Computed values

r²SCAN with HSE06 band edges run on double perovskite Ba2InSbO6, Si on the Sb site (Si_Sb) (remark: further charges may be stable) finished: number of unpaired electrons (q = 0) = 1, number of unpaired electrons (q = -1) = 0.00
HSE06+BSE run on ZrGeO4 (I41/a) finished: Eb (lowest direct exciton) = 0.481 eV, EX (lowest bright state) = 5.416 eV, refractive index at 589 nm including excitonic effects = 2.193
HSE06 + SOC run on ordered CaMgGe0.5Si0.5 (P4mm) finished: 300 K conductivity-to-relaxation-time ratio (undoped) = 0.00080 ×10¹⁸ per Ω m s, 600 K conductivity-to-relaxation-time ratio (undoped) = 0.18 ×10¹⁸ per Ω m s, 900 K conductivity-to-relaxation-time ratio (undoped) = 1.4 ×10¹⁸ per Ω m s
r²SCAN+rVV10 run on C4H5LiO2 (C2/c) finished: avg. Bader vol. (Li) = 3.1 Å³, avg. Bader vol. (H) = 6.7 Å³, avg. Bader vol. (C) = 9.4 Å³, avg. Bader vol. (O) = 16.2 Å³
r²SCAN run on HfSiGe2O8 (Cmmm) finished: theoretical minimum direct band gap = 3.084 eV
r²SCAN run on Sc2Mn2Sn2C (C2/m) finished: single-crystal elastic constant C46 = -2.5 GPa
r²SCAN+rVV10 run on La4SbSe2S (Imma) finished: ρλ figure of merit along the worst transport axis = 28.2 ×10⁻¹⁶ Ω m²
HSE run on C16H15 (P-1) finished: theoretical Eg^dir = 1.42 eV, theoretical E_gap with SO coupling = 1.42 eV
r²SCAN run on La2Hf2O7 (Cmc21) finished: conduction-band effective mass along a = 0.75 m_0, me* along c = 6.5 m_0, effective electron mass in the b direction = 8.3 m_0
r²SCAN+rVV10 run on Sr3SnS4 (Pmmm) finished: effective hole mass parallel to b = 0.16 m_0, hole effective mass along the c axis = 0.83 m_0, a-axis hole effective mass = 1.4 m_0
MS-PBEl run on CdGaPTe (R3m) finished: V/N = 27.1 Å^3/atom
AMSET without the carriers' screening of phonons (r²SCAN's bands fitted to HSE06's, with spin-orbit coupling) run on PbZnTe2 (R3m), temperature: 600, bands: hse06, carriers: holes, doping: 19 finished: μp at 600 K from AMSET = 20 cm2/V·s, AMSET hole mobility along the second-best axis at 600 K = 18 cm2/V·s, ratio of POP to total scattering rate for holes in the pristine crystal at T = 600 K = 93 %, intrinsic hole–polar-phonon scattering rate at 600 K = 159.6 per ps, hole mobility at p = 10¹⁹ cm⁻³ and 600 K (AMSET) = 19 cm2/V·s, AMSET electrical conductivity at 600 K for a hole concentration of 10¹⁹ cm⁻³ = 30 S/cm
r²SCAN with HSE06 band edges run on α-Al2O3 (R-3c), interstitial H finished: PL FWHM (300 K, hole capture, initial charge -1) = 0.99 eV
PET-OMat-S (machine-learned potential) run on Cs2SrMnBr6 (P-3m1) finished: second-order elastic constant C44 = 1.92 GPa, Poisson's ratio from the Hill-averaged bulk and shear moduli = 0.301, longitudinal wave speed cL in a polycrystal = 1.847 km s⁻¹, isotropic aggregate VS = 0.985 km s⁻¹, Debye temperature ΘD from the average sound velocity = 94.98 K
r²SCAN+U run on perovskite RbCoF3, 300 K finished: frequency ω at which the normalized cumulative κL reaches 50% = 87 cm^-1, frequency ω at which the normalized cumulative κL reaches 90% = 280 cm^-1
r²SCAN+rVV10 with HSE06 band edges run on 2H-WSe2 (P63/mmc), W vacancy (V_W) finished: ZPL energy for electron capture by the 0 charge state = 0.99 eV, relaxation energy for electron capture in charge state 0 = 0.08 eV, peak emission energy Eem for electron capture at charge 0 (if radiative) = 0.91 eV, FWHM at 300 K of the luminescence from electron capture by a centre of charge 0 = 0.15 eV
r²SCAN run on Ta2SeS2 (P21/m) finished: single-crystal elastic constant C11 = 141 GPa, single-crystal elastic constant C12 = 45.0 GPa, single-crystal elastic constant C13 = 61.8 GPa, single-crystal elastic constant C22 = 163 GPa, single-crystal elastic constant C23 = 64.0 GPa, single-crystal elastic constant C33 = 159 GPa
r²SCAN run on orthorhombic Ba2SiO4 finished: E_above_hull = 0.0 meV/atom, cohesive energy of the solid = 6.14 eV/atom, crystallographic density Dx = 5.44 g cm⁻³ [observed: density = 5.4 g/cm³]
r²SCAN+rVV10 run on CsCd2NpBr8 (P-3) finished: abs(m_spin) on Np (SOC) = 3.62 μB, net spin moment with SOC = 3.88 μB per formula unit
HSE run on Ni4BGe (P4/mmm) finished: bulk modulus B = 196 GPa
PBEsol + SOC run on BaAuGa (P213) finished: unscreened plasma energy ħω_pl = 1.7 eV, vF,rms = 0.35 ×10⁶ m/s, electron–phonon coupling-weighted log-average phonon energy ħω_log = 8.1 meV, root-mean-square phonon energy ħω_2 weighted by electron–phonon coupling = 11 meV, EPC constant λ × second moment of the phonon energy ⟨ω²⟩ = 24 meV², phonon energy at which the cumulative electron-phonon coupling λ(ω) reaches half its total = 8.6 meV
r²SCAN shifted to the HSE06 gap run on AgInS2 (Pna21) finished: na(589 nm) = 2.61, b-axis refractive index at 589 nm = 2.65, refractive index along the c axis at 589 nm = 2.68 [observed: AgInS2 (chalcopyrite, I-42d): refractive index = 2.5]
r²SCAN+D3(BJ) run on ordered TlGaS1.5Te0.5 (P3m1), under an applied pressure of 1 GPa finished: volumetric change = -3.172 %
r²SCAN+U shifted to the HSE06 gap run on LaCoTeO6 (P312) finished: photon energy at which the direct absorption coefficient reaches 1 μm⁻¹ = 4.62 eV, theoretical absorption edge offset above Eg = 0.13 eV, photon energy at which the direct absorption coefficient reaches 10 μm⁻¹ = 4.83 eV, coefficient of direct absorption for 589 nm light = 0.00 per μm, ideal PCE at 0.5 μm absorber thickness (direct transitions only) = 0.0 %